First-principles data

| formula | space group | method | result |
|---|---|---|---|
| Sc5RhAg4 | P4/mmm, no. 123 | DFT (r2SCAN) | convex hull distance ΔE_hull 11 meV atom⁻¹; cohesive energy of the solid 4.12 eV atom⁻¹; electronic density of states at the Fermi level N(E_F) 0.68 per eV per atom; γ_band 16.1 mJ/(mol K²); ρ_calc 6.57 g/cc |
| Hf2WAl | P4/mmm | DFT (r2SCAN) | convex hull distance ΔE_hull 90 meV atom⁻¹; cohesive energy of the solid 6.30 eV atom⁻¹; electronic density of states at the Fermi level N(E_F) 0.47 per eV per atom; γ_band 4.40 mJ/(mol K²); ρ_calc 12.64 g/cc; ΔE_f with SOC -0.227 eV atom⁻¹ |
| SrGe (strontium monogermanide) | Pnma, no. 62 | DFT (r2SCAN) | convex hull distance ΔE_hull 15 meV atom⁻¹; cohesive energy of the solid 3.54 eV atom⁻¹; electronic density of states at the Fermi level N(E_F) 0.23 per eV per atom; γ_band 1.08 mJ/(mol K²); ρ_calc 4.65 g/cc |
| Mg8Ga | I4/mmm | DFT (r2SCAN) | convex hull distance ΔE_hull 35 meV atom⁻¹; cohesive energy of the solid 1.86 eV atom⁻¹; electronic density of states at the Fermi level N(E_F) 0.35 per eV per atom; γ_band 7.47 mJ/(mol K²); ρ_calc 2.26 g/cc |
| CaMnAl4 | Pmma, no. 51 | DFT (r2SCAN) | convex hull distance ΔE_hull 71 meV atom⁻¹; cohesive energy of the solid 3.52 eV atom⁻¹; electronic density of states at the Fermi level N(E_F) 0.39 per eV per atom; γ_band 5.52 mJ/(mol K²); ρ_calc 3.07 g/cc |
| Sr2PdAg3Zn4 | P-4m2 | DFT (r2SCAN) | convex hull distance ΔE_hull 57 meV atom⁻¹; cohesive energy of the solid 2.51 eV atom⁻¹; electronic density of states at the Fermi level N(E_F) 0.44 per eV per atom; γ_band 10.4 mJ/(mol K²); ρ_calc 6.80 g/cc |
| Y2Pt3Si | R-3m, no. 166 | DFT (r2SCAN) | convex hull distance ΔE_hull 109 meV atom⁻¹; cohesive energy of the solid 6.19 eV atom⁻¹; electronic density of states at the Fermi level N(E_F) 0.34 per eV per atom; γ_band 4.86 mJ/(mol K²); ρ_calc 12.17 g/cc; ΔE_f with SOC -1.179 eV atom⁻¹ |
| CuSbTe | C2/m, no. 12 | r2SCAN+rVV10 | convex hull distance ΔE_hull 100 meV atom⁻¹; cohesive energy of the solid 3.12 eV atom⁻¹; electronic density of states at the Fermi level N(E_F) 0.09 per eV per atom; γ_band 0.66 mJ/(mol K²); ρ_calc 6.21 g/cc; ΔE_f with SOC 0.032 eV atom⁻¹ |